First-principles data

Compound & Symmetry & Method & Remark & Result \\
\hline
CuPtRuTa & Pmmm, orthorhombic & r²SCAN & - & unit cell volume (4 atoms) 57.67 Å³ \\
jadeite-type AlGe$_{2}$NaO$_{6}$ & C2/c, monoclinic & GGA-PBE & - & unit cell volume (40 atoms) 462.0 Å³ \\
AlGe$_{2}$Pd$_{7}$ & I4/mmm, tetragonal & r²SCAN & - & unit cell volume 312.0 Å³; number of formula units Z 2 \\
CoAs & P63/mmc & AM05 & - & unit cell volume 53.44 Å³; number of formula units Z 2 \\
cubic Br$_{3}$CsSn & - & GGA-PBE & - & unit cell volume 206.4 Å³; number of formula units Z 1 \\
Ag$_{2}$NbO$_{6}$Ta & R3, rhombohedral & SevenNet-l3i5 (machine-learned potential) & - & unit cell volume (hexagonal axes) 380.2 Å³; number of formula units Z 3 \\
CdS$_{2}$Sn & P4mm, tetragonal & rev-vdW-DF2 & - & unit cell volume 97.55 Å³; number of atoms in the cell 4 \\
Cd$_{5}$SSe$_{2}$Te$_{2}$ & P1, triclinic & GGA-PBEsol & - & unit cell volume 296.2 Å³; number of formula units Z 1 \\
Cs$_{2}$Se$_{4}$SrZn$_{2}$ & C2/m, monoclinic & GGA-PBEsol & - & unit cell volume 543.7 Å³; number of atoms in the cell 18; volume per atom 30.21 Å³ \\
tetragonal HfO$_{3}$Sr & - & optB88-vdW & - & unit cell volume (Z = 4) 274.8 Å³; volume per atom 13.74 Å³ \\
SiWZr & Ima2, orthorhombic & rSCAN & - & unit cell volume (12 atoms) 198.3 Å³ \\
ILiO$_{6}$Pb$_{2}$ & C2/m, monoclinic & r²SCAN & - & unit cell volume 257.8 Å³; number of atoms in the cell 20; volume per atom 12.89 Å³ \\
O$_{6}$Sb$_{2}$Zn & C2/m, monoclinic & r²SCAN & - & unit cell volume 219.1 Å³; number of formula units Z 2; volume per atom 12.17 Å³ \\
CsCl-type LaIn & Pm-3m & vdW-DF & - & unit cell volume (Z = 1) 66.05 Å³ \\
AsBi$_{3}$SeTe$_{5}$ & Cm, monoclinic & GGA-PBEsol & - & unit cell volume (20 atoms) 633.6 Å³; volume per atom 31.68 Å³ \\
orthorhombic IrSi & - & r²SCAN & - & unit cell volume 113.0 Å³; number of atoms in the cell 8 \\
MoNbS$_{2}$Se$_{2}$ & P3m1, trigonal & GFN1-xTB (tight binding) & - & unit cell volume 107.6 Å³; number of formula units Z 1 \\
GeO$_{4}$Pb & Pnc2, orthorhombic & MACE-MPA-0 (machine-learned potential) & - & unit cell volume (Z = 2) 144.6 Å³ \\
Mo$_{2}$S$_{3}$Se & P3m1, trigonal & PBE+D3(BJ) & - & unit cell volume 107.0 Å³; number of atoms in the cell 6 \\
MgPdTiZr & Cmm2, orthorhombic & r²SCAN & - & unit cell volume 150.7 Å³; number of formula units Z 2 \\
Al$_{4}$STe$_{5}$ & Cm, monoclinic & r²SCAN & - & unit cell volume 659.6 Å³; number of atoms in the cell 20; volume per atom 32.98 Å³ \\
Co$_{3}$Ni$_{2}$Pd$_{2}$ & R3m, rhombohedral & EAM (force field) & - & unit cell volume (hexagonal axes) 259.8 Å³; number of formula units Z 3; volume per atom 12.37 Å³ \\
Ge$_{3}$Si & R3m, rhombohedral & PET-MAD-S 1.6 (machine-learned potential) & - & unit cell volume (hexagonal axes, 24 atoms) 531.3 Å³ \\
Ge$_{2}$S$_{4}$Si & P2$_{1}$/c, monoclinic & r²SCAN+rVV10 & - & unit cell volume (Z = 4) 651.6 Å³ \\
AlInP$_{2}$ & Pmm2, orthorhombic & PET-OMAD-S (machine-learned potential) & - & unit cell volume 273.4 Å³; number of atoms in the cell 12 \\
Si2O3S & Cmcm & r²SCAN+rVV10 & - & unit cell volume (24 atoms) 397.0 Å³ \\
LaLuPS & R3m & rMS-RPBEl & - & unit cell volume (hexagonal axes) 280.8 Å³; number of atoms in the cell 12; volume per atom 23.40 Å³ \\
AsIrTe & P2$_{1}$3, cubic & r²SCAN+rVV10 & - & unit cell volume 236.4 Å³; number of formula units Z 4; volume per atom 19.70 Å³ \\
TaSi2C3 & P3m1 & PET-OMat-S (machine-learned potential) & - & unit cell volume 70.48 Å³; number of formula units Z 1; volume per atom 11.75 Å³ \\
CuAgHgSnSe4 & I-4 & PET-MAD-S 1.6 (machine-learned potential) & - & unit cell volume 422.6 Å³; number of atoms in the cell 16 \\
I$_{3}$InMg & Cmcm, orthorhombic & r²SCAN & - & unit cell volume 725.4 Å³; number of atoms in the cell 20 \\
HISSr & P6$_{3}$mc, hexagonal & LDA & doubtful: it relaxed to a cell whose proportions differ from the given one's by over 8% & unit cell volume 219.6 Å³; number of formula units Z 2 \\